formula	symmetry	system	functional	VBM depth below vacuum [eV]	measured
skutterudite iridium triphosphide(310) slab	-	outermost layer P, subsurface 2 P, 2 P (out of 3 P) and 2 Ir, from the bulk band edges	r2SCAN	4.49	-
RaCd2P2	P-3m1	(11-20) surface, 8.8 Å film	r2SCAN	3.83	-
cubic antiperovskite Ca3SiO(210) slab	-	outermost layer half a plane of CaSi, subsurface Ca2O, from the bulk band edges	r2SCAN	2.66	-
corundum-type In2O3	R-3c	(0001) surface, 9.7 Å film	HLE17	7.75	In2O3 (Ia-3): surface ionisation energy = 8.15 eV
β-Si3N4	P63/m	(10-10) surface, ending in Si over N, from the bulk band edges	r2SCAN	6.40	-
orthorhombic lithium orthoplumbate (Li4PbO4)	Cmcm, orthorhombic	(110) surface, outermost layer Li, subsurface 2 Li, from the bulk band edges	HSE06	6.08	-
La4O4Se2S	Amm2	(010) surface, ending in 2 Se (out of La4O4Se2S) over La4O4Se2 (out of La4O4Se2S) and La4O4Se2S, from the bulk band edges	HSE06	6.09	-
cubic Hf3GeO8(100) slab	P-43m, cubic	outermost layer 2 O, subsurface 2 Hf, from the bulk band edges	r2SCAN	8.12	-
trigonal Sr3Te2S(10-11) slab	P-3m1, trigonal	outermost layer half a plane of Sr, subsurface Te, Sr and S, from the bulk band edges	r2SCAN+rVV10	4.19	-
trigonal RaCa2As2(11-20) slab	P-3m1, trigonal	12.2 Å thick layer	vdW-DF-cx	3.72	-
orthorhombic Pb3ZrTi2O9(010) slab	Pmm2, orthorhombic	outermost layer PbO, subsurface TiO2, PbO and TiO2, from the bulk band edges	r2SCAN	4.86	-
monoclinic diindium tritelluride (In2Te3)	C2/m, monoclinic	two-dimensional (2D) nanosheet, 2-layer stack	r2SCAN+D3(BJ)	5.08	-